Simulation summary

orthorhombic CsH₂AsO₄ by r2SCAN → unit cell volume 1024 Å³, number of atoms in the cell 64, volume per atom 16.00 Å³
Ba2InSbSe5 (space group Cmc21) by vdW-DF2 → unit cell volume (Z = 4) 1210 Å³, volume per atom 33.62 Å³
Be₁₇Tc₂ (space group R3̄m) by r2SCAN → unit cell volume (hexagonal axes) 475.4 Å³, number of atoms in the cell 57, volume per atom 8.340 Å³
Hf₄BiPbN₃ (space group P3m1) by r2SCAN → unit cell volume (Z = 1) 153.6 Å³
RbLiPuO3 (space group P21/m) by r2SCAN → unit cell volume 202.3 Å³, number of formula units Z 2, volume per atom 16.86 Å³
Ga₇P₃Bi₂Sb₂ (space group R3m) by PET-OMat-S (machine-learned potential) → unit cell volume (hexagonal axes) 1130 Å³, number of atoms in the cell 42
Ti3Au2Ga (space group P4/mmm) by SG4 → unit cell volume 95.26 Å³, number of formula units Z 1
GaCuPtIr (space group F4̄3m) by r2SCAN → unit cell volume (Z = 4) 217.1 Å³